| Crystal | Symmetry | System | Theory | Remark | Result |
|---|---|---|---|---|---|
| Ca2 La1 Ni1 | Amm2 | - | r2SCAN | - | mean Bader atomic volume of calcium 25.1 Å³; mean Bader atomic volume of lanthanum 31.4 Å³; mean Bader atomic volume of nickel 33.5 Å³ |
| Hf3Zn | Pm-3m | - | r2SCAN | - | imaginary part of the interband dielectric function at 0.5 eV 79; imaginary part of the interband dielectric function at 0.75 eV 43; imaginary part of the interband dielectric function at 1 eV 49; imaginary part of the interband dielectric function at 1.25 eV 43; imaginary part of the interband dielectric function at 1.5 eV 37; imaginary part of the interband dielectric function at 2 eV 24 |
| Cu₂C₃N₃H₅I₂ | P1̄ | - | r²SCAN + SOC | - | spin-orbit-induced spin splitting in the valence band 0.00 meV; valence-band spin-splitting coefficient α 0.00 eV Å; conduction-band spin splitting 0.00 meV; spin-splitting parameter α of the conduction band 0.00 eV Å |
| Fe1 P1 Ta1 | Pnma | - | r²SCAN + SOC | The undoped crystal's own electrons and holes change the coefficient by 10 μV/K or more up to 10²¹ per cm³ at 300 K, up to 10²¹ at 600 K and up to 10²¹ at 900 K, and the second set's often at heavier doping and lower temperature too. Those values, of which some even have their sign reversed, hang on the overlap, and on giving electrons and holes the same relaxation time. r2SCAN can close a real gap. HSE06 gives these bands no gap | Seebeck coefficient α at 300 K without doping -5 uV/K; Seebeck coefficient α at 600 K without doping -6 uV/K; Seebeck coefficient α at 900 K without doping -3 uV/K |
| As3 La4 P1 Pd2 Pt2 | C2 | -2% biaxial strain in the (001) plane | MACE-MPA-0 (machine-learned potential) | - | E(ε) − E(0) 12.75 meV per atom; mean biaxial stress (tension positive) -4.722 GPa |
| Al1 Ga12 Mg3 | P4/mmm | - | r2SCAN | - | shear modulus of elasticity 15.3 GPa; elastic modulus 42.4 GPa; Poisson's ratio σ 0.38; density ρ 5.51 g/cm^3; inverse volume compressibility 60.3 GPa; universal anisotropy factor AU 0.08 |
| silica | Pm3̄m | - | r2SCAN | - | nearest-neighbour Si–O distance 1.60 Å |
| Ti35 V1 | P6̄m2 | dilute-limit V incorporation | r2SCAN | - | impurity solution enthalpy 0.46 eV; dopant ΔH_sol at saturation 0.46 eV; ΔV per solute atom -2.2 Å³; solute-vacancy binding energy 0.16 eV |